Calculated properties

Within GGA-PBEsol, hexagonal PdBaO₃ [P6₃mc, hexagonal] is found to have a volume of the conventional unit cell (10 atoms) of 148.1 Å³ and a volume per atom of 14.81 Å³.